DFT results

La-Ag-In-Al compound La2Ag3InAl4 (P-4m2, #115), neutral Ag_La, 30-atom cell
functional: r²SCAN
density of electronic states g(E) within roughly 0.4 eV on either side of the Fermi level: 0.404 states/eV per atom

Mg-In-Al compound Mg5In6Al (Immm, #71)
functional: HSE06
density of electronic states g(E) within roughly 0.4 eV on either side of the Fermi level: 0.357 states/eV per atom

Zn2Sn2Ge2P2BiAs (P1, #1), 1 + 1 superlattice
functional: v2-sregTM
density of electronic states g(E) within roughly 0.4 eV on either side of the Fermi level: 0.138 states/eV per atom

Pd-Pt-Ag compound PdPtAg10 (C2/m, #12)
functional: HSE06
density of electronic states g(E) within roughly 0.4 eV on either side of the Fermi level: 0.221 states/eV per atom
max. Γ phonon freq. (computed cell): 171.1 cm^-1
formation energy referenced to the Cmmm phases of PdAg5 and PtAg5: -2.521 meV/atom

FeNiZn4CdAg (Pmmm, #47), 1 + 1 superlattice
functional: PBEsol
density of electronic states g(E) within roughly 0.4 eV on either side of the Fermi level: 0.520 states/eV per atom
electron spin polarization in an energy window around EF: -30.65 %
largest local spin magnetic moment μ_spin: 2.346 Bohr magnetons

zirconium tantalum niobium nitride (ZrTaNbN) (P2_1/m, #11), 2 + 2 superlattice
functional: PBEsol
density of electronic states g(E) within roughly 0.4 eV on either side of the Fermi level: 0.700 states/eV per atom

Ruddlesden–Popper bilayer strontium ruthenate (I4/mmm, #139), +3.6% shear strain between [110] and [001]
functional: HSE06
density of electronic states g(E) within roughly 0.4 eV on either side of the Fermi level: 0.170 states/eV per atom
electron spin polarization in an energy window around EF: -96.73 %
largest local spin magnetic moment μ_spin: 1.253 Bohr magnetons
energy relative to the unstrained structure: 3.684 meV/atom
shearing stress: 2.516 GPa

HfZr2Se2Te4 (P1, #1), Sb_Te (site 1 of 4), 1 in 16
functional: rVV10
density of electronic states g(E) within roughly 0.4 eV on either side of the Fermi level: 0.282 states/eV per atom